Computed values

| Crystal | Symmetry | Theory | Result |
|---|---|---|---|
| Sr$_{2}$Zn$_{4}$GaSnGe$_{2}$ | Amm2, no. 38 | PBEsol | volume of the conventional unit cell (20 atoms) 412.7 Å³ |
| FeTi(PO$_{4}$)$_{2}$ | P2$_{1}$/m, no. 11 | r2SCAN+U | volume of the conventional unit cell (Z = 2) 285.6 Å³ |
| PbS2 | Pnnm | vdW-DF2 | volume of the conventional unit cell 184.3 Å³; number of atoms in the cell 6 |
| MgHgTe$_{2}$ | R3m, no. 160 | PBEsol | volume of the conventional unit cell (hexagonal axes) 407.8 Å³; number of formula units Z 3 |